- sodium thallium sulfide (NaTlS) in P4/nmm: DFT-HSE06 (remark: doubtful: it includes the strain energy of another functional's geometry) enthalpy of formation -0.68 eV/atom